Al4Cu2Fe [R-3m, No. 166] was studied in SevenNet-0 (machine-learned potential), where its formation energy equals -0.28 eV per atom. Ga3Ni4V [P4/mmm, No. 123] was studied in r2SCAN meta-GGA, where its formation energy equals -0.31 eV per atom.